r2SCAN+rVV10 shifted to the HSE06 gap run on AgAs15 (P-1) finished: n at 589 nm along the indicatrix axis 42° from the crystallographic c axis = 4.07, n(589 nm) at 23° from the a axis = 4.24, refractive index for 589 nm light polarised at an angle of 23° to the b-axis = 4.25
r2SCAN shifted to the HSE06 gap run on lithium hexafluorostannate (Li2SnF6) (P42/mnm) finished: refractive index perpendicular to the c axis at 589 nm = 1.44, refractive index along the c axis at 589 nm = 1.46
r2SCAN+rVV10 shifted to the HSE06 gap run on C9H9N3O2S2 (P-1) finished: refractive index for 589 nm light polarised at an angle of 34° to the b-axis = 1.72, n at 589 nm along the indicatrix axis 44° from the crystallographic c axis = 1.83, n(589 nm) at 39° from the a axis = 2.02
r2SCAN shifted to the HSE06 gap run on Ca4BiAsO (I4mm) finished: refractive index perpendicular to the c axis at 589 nm = 3.35, refractive index along the c axis at 589 nm = 3.06